Calculated properties

Calculations on Bi2TlNa [#225] with r2SCAN+rVV10, for the best-conducting or the mean polarisation (remark: above a zero of ε1 at 2.96 eV that is too damped to count) yield an energy of the lowest plasmon for the best-conducting or the mean polarisation of 10.69 eV.